purple plague (AuAl2) by r2SCAN meta-GGA -> bulk modulus 119 GPa
TaNbSe in P4mm, no. 99 by rVV10 -> bulk modulus 78 GPa
Bi2MgS4 in C2/m, no. 12 by r2SCAN meta-GGA -> gap slope with pressure -38.6 meV/GPa, computed gap slope with log volume 1.15 eV, computed least direct gap slope with log volume 1.51 eV, hydrostatic bulk modulus 29.9 GPa
ScHfRhCo in F-43m, no. 216 by r2SCAN meta-GGA -> volume 16.4 Å³/atom
FePd2Pt in P21/m by r2SCAN meta-GGA -> magnetisation 0.88 T, spin polarisation at Fermi level -50 %
Zr3RhGa5 in P-62m, no. 189 by r2SCAN meta-GGA -> reflectance (450 nm) 51 %, reflectance (550 nm) 53 %, reflectance (633 nm) 52 %, reflectance (650 nm) 52 %
Sn2(PO4)F in P2_1/c, no. 14 by r2SCAN+rVV10 -> density 4.58 g/cm³, energy above competing phases 0 meV/atom, cohesive energy 4.95 eV/atom
FeRh6Zn in P4/mmm, no. 123 by r2SCAN meta-GGA -> shear modulus 93.3 GPa, Young's modulus 247 GPa, Poisson ratio 0.33, density 11.3 g/cm³, hydrostatic bulk modulus 237 GPa, universal anisotropy index 1.3
Mg2Sc3TiS8 in R-3m, no. 166 by r2SCAN meta-GGA -> mean Bader charge (Mg) 1.68 e, mean Bader charge (Sc) 1.90 e, mean Bader charge (Ti) 1.76 e, mean Bader charge (S) -1.35 e
(110) RuIr3 surface in P4/mmm, no. 123, 3.8 Å film by HSE06 hybrid DFT (remark: doubtful: it includes the strain energy of another functional's geometry) -> surface energy 3.42 J/m2
tetragonal cadmium germanium arsenide (110) on tetragonal magnesium germanium arsenide (110) by r2SCAN+rVV10 with dielectric-dependent hybrid r2SCAN band edges (remark: not checked against measurements) -> valence offset (film less substrate) 0.41 eV, conduction offset (film less substrate) -0.82 eV
TaCu3Po2Se2 in Cmm2 by r2SCAN+rVV10 -> hole mass (along a) 0.27 m_e, hole mass (along c) 0.50 m_e, hole mass (along b) 0.75 m_e
Na7Co2O6 in C2/c, no. 15 by AM05 (remark: in its own antiferromagnetic order) -> net magnetic moment 0.00 μB/atom
Y4RuRh2 in I4/mmm by r2SCAN meta-GGA -> field gradient Vzz (Rh) -5.19 ×10²¹ V/m², field gradient's asymmetry (Rh) 0.76
Gd3NCl6 in P-1, no. 2 by r2SCAN meta-GGA -> bulk modulus 35 GPa
BaAuSF in Cmme, no. 67, point defect V_S by r2SCAN with HSE06 band edges -> emission width at 300 K (hole capture at charge -2) 0.31 eV
V3TeI4Br3 in P1, no. 1 by HSE06 hybrid DFT -> sizes of the largest moments within atomic spheres (V) 2.01 μB, sizes of the largest moments within atomic spheres (Te) 0.15 μB
ZnBe3Te4 in P-43m, no. 215 by r2SCAN+rVV10 -> lattice thermal conductivity along a at 300 K by the Boltzmann equation in r2SCAN 26.14 W/(m K), lattice thermal conductivity along b at 300 K by the Boltzmann equation in r2SCAN 26.14 W/(m K), lattice thermal conductivity along c at 300 K by the Boltzmann equation in r2SCAN 26.14 W/(m K), free path beyond which half of the heat is carried at 300 K by the Boltzmann equation in r2SCAN 152.3 nm, mean lattice thermal conductivity with one isotope of each element at 300 K by the Boltzmann equation in r2SCAN 29.73 W/(m K), share of the heat-carrying phonons' scattering that is by four-phonon collisions at 300 K by the Boltzmann equation in r2SCAN 8.4 %
YMg2In in P4/mmm, no. 123 by r2SCAN meta-GGA -> computed band gap 0.00 eV
Sc2VGaN in P4/mmm, no. 123 by r2SCAN + SOC -> orbital moments (spins along c, V) -0.025 μB, orbital moments (spins along a, V) -0.023 μB
KAgFeBr5 in C2/c, no. 15 by r2SCAN+U+rVV10 -> electron mass (along b) 9.7 m_e, electron mass (at 10° from [101]) 13 m_e, electron mass (at 8° from [10−1]) 25 m_e
Ac(NO3)(OH)2 in P2_1, no. 4 by r2SCAN+rVV10 -> field gradient Vzz (Ac) 26.7 ×10²¹ V/m², field gradient's asymmetry (Ac) 0.53, field gradient Vzz (N) -0.46 ×10²¹ V/m², field gradient's asymmetry (N) 0.99, quadrupole coupling size (N) 0.228 MHz, highest NQR line (N) 0.227 MHz
junction between PbZr0.25Ti0.75O3 and SrSn0.75Ti0.25O3 on a (001) SrTiO3 substrate by a dielectric-dependent hybrid + SOC -> hole barrier from the first layer into the second 1.658 eV, computed first layer's gap 2.437 eV, computed second layer's gap 5.517 eV
MgSiAsP in I2_12_12_1, no. 24, point defect H_i by HSE06 hybrid DFT -> transition level above valence band (+1/-1) 1.38 eV, transition level below conduction band (+1/-1) 0.51 eV